First-principles data

MnAu2Cl8 [C2/c, no. 15] by r²SCAN+U+rVV10 -> principal component of the electric field gradient at the manganese site 0.32 ×10²¹ V/m², asymmetry parameter η of the Mn EFG tensor 0.65, Mn quadrupolar coupling constant CQ (absolute value) 2.58 MHz, position of the highest-frequency peak in the manganese NQR spectrum 0.723 MHz
Li2HgSnSe4 [I-42m, no. 121] by r²SCAN+rVV10 -> principal component of the electric field gradient at the lithium site -0.025 ×10²¹ V/m², asymmetry parameter η of the Li EFG tensor 0.00, Li quadrupolar coupling constant CQ (absolute value) 0.024 MHz, position of the highest-frequency peak in the lithium NQR spectrum 0.012 MHz, principal component of the electric field gradient at the tin site -1.92 ×10²¹ V/m², asymmetry parameter η of the Sn EFG tensor 0.00
C14H12BrNO [P2_1, no. 4] by r²SCAN+rVV10 -> principal component of the electric field gradient at the oxygen site 17.4 ×10²¹ V/m², asymmetry parameter η of the O EFG tensor 0.67, O quadrupolar coupling constant CQ (absolute value) 10.8 MHz, position of the highest-frequency peak in the oxygen NQR spectrum 3.01 MHz, principal component of the electric field gradient at the nitrogen site -7.83 ×10²¹ V/m², asymmetry parameter η of the N EFG tensor 0.13
TlNpNbO6 [P-31c, no. 163] by r²SCAN+U -> principal component of the electric field gradient at the oxygen site -2.01 ×10²¹ V/m², asymmetry parameter η of the O EFG tensor 0.95, O quadrupolar coupling constant CQ (absolute value) 1.25 MHz, position of the highest-frequency peak in the oxygen NQR spectrum 0.332 MHz
V3Mo2Rh [P4/mmm, no. 123] by r2SCAN meta-GGA -> principal component of the electric field gradient at the molybdenum site 3.78 ×10²¹ V/m², asymmetry parameter η of the Mo EFG tensor 0.00, Mo quadrupolar coupling constant CQ (absolute value) 2.01 MHz, position of the highest-frequency peak in the molybdenum NQR spectrum 0.603 MHz, principal component of the electric field gradient at the rhodium site -7.53 ×10²¹ V/m², asymmetry parameter η of the Rh EFG tensor 0.00
In3IBrCl [P2_1/m, no. 11] by r²SCAN+rVV10 -> principal component of the electric field gradient at the iodine site 4.65 ×10²¹ V/m², asymmetry parameter η of the I EFG tensor 0.58, I quadrupolar coupling constant CQ (absolute value) 77.3 MHz, position of the highest-frequency peak in the iodine NQR spectrum 21.9 MHz, principal component of the electric field gradient at the bromine site 1.07 ×10²¹ V/m², asymmetry parameter η of the Br EFG tensor 0.91
LiBrO4·3H2O [P6_3mc, no. 186] by r²SCAN+rVV10 -> principal component of the electric field gradient at the lithium site 0.023 ×10²¹ V/m², asymmetry parameter η of the Li EFG tensor 0.00, Li quadrupolar coupling constant CQ (absolute value) 0.023 MHz, position of the highest-frequency peak in the lithium NQR spectrum 0.011 MHz, principal component of the electric field gradient at the hydrogen site 3.91 ×10²¹ V/m², asymmetry parameter η of the H EFG tensor 0.12
Ca2BiIrO6 [R-3, no. 148] by r2SCAN meta-GGA -> principal component of the electric field gradient at the calcium site 3.48 ×10²¹ V/m², asymmetry parameter η of the Ca EFG tensor 0.00, Ca quadrupolar coupling constant CQ (absolute value) 3.44 MHz, position of the highest-frequency peak in the calcium NQR spectrum 0.736 MHz, asymmetry parameter η of the Bi EFG tensor 0.00
Zr3PdC [Cmcm, no. 63] by r2SCAN meta-GGA -> principal component of the electric field gradient at the palladium site 9.89 ×10²¹ V/m², asymmetry parameter η of the Pd EFG tensor 0.56, Pd quadrupolar coupling constant CQ (absolute value) 158 MHz, position of the highest-frequency peak in the palladium NQR spectrum 44.9 MHz, principal component of the electric field gradient at the carbon site 0.49 ×10²¹ V/m², asymmetry parameter η of the C EFG tensor 0.29
Li5PSe4F2 [Amm2, no. 38] by r2SCAN meta-GGA -> principal component of the electric field gradient at the phosphorus site 0.46 ×10²¹ V/m², asymmetry parameter η of the P EFG tensor 0.49, principal component of the electric field gradient at the fluorine site -1.68 ×10²¹ V/m², asymmetry parameter η of the F EFG tensor 0.30
ErAgSi [P-62m, no. 189] by r2SCAN meta-GGA -> principal component of the electric field gradient at the silver site -1.73 ×10²¹ V/m², asymmetry parameter η of the Ag EFG tensor 0.06
Ti3Sn2V(PO4)6 [R3, no. 146] by r²SCAN+U -> principal component of the electric field gradient at the vanadium site 7.23 ×10²¹ V/m², asymmetry parameter η of the V EFG tensor 0.00, V quadrupolar coupling constant CQ (absolute value) 9.09 MHz, position of the highest-frequency peak in the vanadium NQR spectrum 1.95 MHz
Cs2RbVOF5 [I4mm] by r²SCAN+U -> principal component of the electric field gradient at the cesium site -0.97 ×10²¹ V/m², asymmetry parameter η of the Cs EFG tensor 0.57, Cs quadrupolar coupling constant CQ (absolute value) 0.081 MHz, position of the highest-frequency peak in the cesium NQR spectrum 0.017 MHz, principal component of the electric field gradient at the rubidium site -0.54 ×10²¹ V/m², asymmetry parameter η of the Rb EFG tensor 0.00
K2CoBr2Cl4 [C2/m, no. 12] by r²SCAN+U+rVV10 -> principal component of the electric field gradient at the potassium site 0.09 ×10²¹ V/m², asymmetry parameter η of the K EFG tensor 0.48, K quadrupolar coupling constant CQ (absolute value) 0.134 MHz, position of the highest-frequency peak in the potassium NQR spectrum 0.070 MHz, principal component of the electric field gradient at the cobalt site 11.7 ×10²¹ V/m², asymmetry parameter η of the Co EFG tensor 0.15
MgPd3Al2 [P4/mmm] by r2SCAN meta-GGA -> principal component of the electric field gradient at the magnesium site -0.46 ×10²¹ V/m², asymmetry parameter η of the Mg EFG tensor 0.00, Mg quadrupolar coupling constant CQ (absolute value) 2.23 MHz, position of the highest-frequency peak in the magnesium NQR spectrum 0.668 MHz, principal component of the electric field gradient at the aluminum site -0.01 ×10²¹ V/m²
Tl4Sc3NpSe8 [R-3m, no. 166] by r²SCAN+rVV10 -> principal component of the electric field gradient at the scandium site -0.59 ×10²¹ V/m², asymmetry parameter η of the Sc EFG tensor 0.81, Sc quadrupolar coupling constant CQ (absolute value) 3.12 MHz, position of the highest-frequency peak in the scandium NQR spectrum 0.622 MHz
C13H10ClNO [P-1, no. 2] by r²SCAN+rVV10 -> principal component of the electric field gradient at the oxygen site -15.3 ×10²¹ V/m², asymmetry parameter η of the O EFG tensor 0.26, O quadrupolar coupling constant CQ (absolute value) 9.45 MHz, position of the highest-frequency peak in the oxygen NQR spectrum 2.80 MHz, principal component of the electric field gradient at the nitrogen site -7.30 ×10²¹ V/m², asymmetry parameter η of the N EFG tensor 0.24
Rb3KAu6S5 [P31m, no. 157] by r²SCAN+rVV10 -> principal component of the electric field gradient at the rubidium site -2.20 ×10²¹ V/m², asymmetry parameter η of the Rb EFG tensor 0.94, Rb quadrupolar coupling constant CQ (absolute value) 7.11 MHz, position of the highest-frequency peak in the rubidium NQR spectrum 4.05 MHz, principal component of the electric field gradient at the potassium site -1.41 ×10²¹ V/m², asymmetry parameter η of the K EFG tensor 0.00
Y5In3 [P6_3/mcm, no. 193] by r2SCAN meta-GGA -> principal component of the electric field gradient at the indium site 15.5 ×10²¹ V/m², asymmetry parameter η of the In EFG tensor 0.22, In quadrupolar coupling constant CQ (absolute value) 289 MHz, position of the highest-frequency peak in the indium NQR spectrum 48.0 MHz
Mg(ClO4)2·2H2O [C2/m, no. 12] by r²SCAN+rVV10 -> principal component of the electric field gradient at the magnesium site -1.69 ×10²¹ V/m², asymmetry parameter η of the Mg EFG tensor 0.01, Mg quadrupolar coupling constant CQ (absolute value) 8.11 MHz, position of the highest-frequency peak in the magnesium NQR spectrum 2.43 MHz, principal component of the electric field gradient at the hydrogen site 4.16 ×10²¹ V/m², asymmetry parameter η of the H EFG tensor 0.13
Sr3Ca2Sb3 [P63/mcm] by r²SCAN+rVV10 -> principal component of the electric field gradient at the strontium site -4.57 ×10²¹ V/m², asymmetry parameter η of the Sr EFG tensor 0.50, Sr quadrupolar coupling constant CQ (absolute value) 33.7 MHz, position of the highest-frequency peak in the strontium NQR spectrum 5.50 MHz, principal component of the electric field gradient at the calcium site 0.26 ×10²¹ V/m², asymmetry parameter η of the Ca EFG tensor 0.00
β-niobium monohydride by r2SCAN meta-GGA -> principal component of the electric field gradient at the niobium site 2.87 ×10²¹ V/m², asymmetry parameter η of the Nb EFG tensor 0.36, Nb quadrupolar coupling constant CQ (absolute value) 22.2 MHz, position of the highest-frequency peak in the niobium NQR spectrum 3.66 MHz, principal component of the electric field gradient at the hydrogen site -0.41 ×10²¹ V/m², asymmetry parameter η of the H EFG tensor 0.17
Mg8Ni2Pd [C2/m, no. 12] by r2SCAN meta-GGA -> principal component of the electric field gradient at the nickel site -0.61 ×10²¹ V/m², asymmetry parameter η of the Ni EFG tensor 0.76, Ni quadrupolar coupling constant CQ (absolute value) 2.41 MHz, position of the highest-frequency peak in the nickel NQR spectrum 1.31 MHz, principal component of the electric field gradient at the palladium site 1.94 ×10²¹ V/m², asymmetry parameter η of the Pd EFG tensor 0.83
Zr2MnGa2 [P4/mbm] by r2SCAN meta-GGA -> principal component of the electric field gradient at the zirconium site -4.86 ×10²¹ V/m², asymmetry parameter η of the Zr EFG tensor 0.63, Zr quadrupolar coupling constant CQ (absolute value) 20.7 MHz, position of the highest-frequency peak in the zirconium NQR spectrum 5.82 MHz, principal component of the electric field gradient at the manganese site 2.78 ×10²¹ V/m², asymmetry parameter η of the Mn EFG tensor 0.10
AcAmB12 [P4/mmm, no. 123] by r2SCAN meta-GGA -> principal component of the electric field gradient at the actinium site -0.88 ×10²¹ V/m², asymmetry parameter η of the Ac EFG tensor 0.18
CsK2MnBr5 [I4/mcm, no. 140] by r²SCAN+U+rVV10 -> principal component of the electric field gradient at the cesium site -3.89 ×10²¹ V/m², asymmetry parameter η of the Cs EFG tensor 0.00, Cs quadrupolar coupling constant CQ (absolute value) 0.323 MHz, position of the highest-frequency peak in the cesium NQR spectrum 0.069 MHz, principal component of the electric field gradient at the potassium site -1.31 ×10²¹ V/m², asymmetry parameter η of the K EFG tensor 0.09
CaCu2F8 [I422, no. 97] by r2SCAN meta-GGA -> principal component of the electric field gradient at the calcium site 0.35 ×10²¹ V/m², asymmetry parameter η of the Ca EFG tensor 0.02, Ca quadrupolar coupling constant CQ (absolute value) 0.344 MHz, position of the highest-frequency peak in the calcium NQR spectrum 0.074 MHz, principal component of the electric field gradient at the copper site -24.2 ×10²¹ V/m², asymmetry parameter η of the Cu EFG tensor 0.03
BaSrPdAl [R3m, no. 160] by r²SCAN+rVV10 -> principal component of the electric field gradient at the barium site -7.04 ×10²¹ V/m², asymmetry parameter η of the Ba EFG tensor 0.00, Ba quadrupolar coupling constant CQ (absolute value) 40.1 MHz, position of the highest-frequency peak in the barium NQR spectrum 20.1 MHz, principal component of the electric field gradient at the strontium site -0.73 ×10²¹ V/m², asymmetry parameter η of the Sr EFG tensor 0.00
C18H15BrNO3P [P-1, no. 2] by r²SCAN+rVV10 -> principal component of the electric field gradient at the bromine site 73.1 ×10²¹ V/m², asymmetry parameter η of the Br EFG tensor 0.09, Br quadrupolar coupling constant CQ (absolute value) 546 MHz, position of the highest-frequency peak in the bromine NQR spectrum 273 MHz
CsLaMgI6 [P312, no. 149] by r²SCAN+rVV10 -> principal component of the electric field gradient at the cesium site -2.69 ×10²¹ V/m², asymmetry parameter η of the Cs EFG tensor 0.00, Cs quadrupolar coupling constant CQ (absolute value) 0.223 MHz, position of the highest-frequency peak in the cesium NQR spectrum 0.048 MHz, principal component of the electric field gradient at the lanthanum site 1.44 ×10²¹ V/m², asymmetry parameter η of the La EFG tensor 0.00
Hf3Pt3Zn2 [P63/mcm] by r2SCAN meta-GGA -> principal component of the electric field gradient at the zinc site 0.31 ×10²¹ V/m², asymmetry parameter η of the Zn EFG tensor 0.00
SrCaNi2As2 [P-3m1] by r2SCAN meta-GGA -> principal component of the electric field gradient at the strontium site -4.03 ×10²¹ V/m², asymmetry parameter η of the Sr EFG tensor 0.00, Sr quadrupolar coupling constant CQ (absolute value) 29.7 MHz, position of the highest-frequency peak in the strontium NQR spectrum 4.95 MHz, principal component of the electric field gradient at the calcium site -0.96 ×10²¹ V/m², asymmetry parameter η of the Ca EFG tensor 0.00